C22H18 (space group P-1, No. 2) was studied in HSE06, where its calculated band gap E_g equals 4.5 eV.

Nb3Si2(100) [P4/mbm] covered by MoSi2(001) [I4/mmm] was studied in r2SCAN+rVV10, where its W_sep equals 3.62 J m⁻², its smallest cross-interface atomic separation equals 2.39 angstrom and its ΔΦ (MoSi2 relative to Nb3Si2) equals 1.20 eV.

Within r2SCAN+rVV10, Bi2Se3(0001) [R-3m] covered by ScB12(111) [Fm-3m] (remark: this method failed a lab check: work of separation) is found to have a W_sep of 0.94 J m⁻².

Within r²SCAN, Ba5(BO3)3Br (space group C2221) (remark: signs depend on the cell's orientation) is found to have an electro-optic coefficient r52 of -0.07 pm/V, an electro-optic coefficient r41 of -0.05 pm/V and an electro-optic coefficient r63 of 0.03 pm/V.

A (100) film of RuIr2Co (about 8 Å thick ({110} on the underlying tetragonal axes), with Pt for the outermost Ru) was studied in HSE06, where its calculated band gap E_g equals 0.0 eV.

Lu5Y3O12 (space group I212121) was studied in r²SCAN, where its elastic stiffness constant C44 equals 80.2 GPa, its elastic stiffness constant C55 equals 80.8 GPa and its elastic stiffness constant C66 equals 79.6 GPa.

Within r2SCAN shifted to the HSE06 gap, Na3SnSiO4(BO3) (space group P2_1/m, No. 11) is found to have a refractive index at 589 nm for light polarized along b of 1.60, an index of refraction at 589 nm approximately perpendicular to the bc-plane of 1.61 and a refractive index (589 nm, 5° from c) of 1.65.

The (100) surface plane of GdAuO3 (space group Pbcm, No. 57) was studied in r²SCAN, where its surface ionisation energy equals 5.5 eV.